Computed values

r²SCAN gives La2RhAu (No. 160) a cell volume (hexagonal axes) of 334.6 Å³, a number of atoms in the cell of 12 and a volume per atom of 27.89 Å³.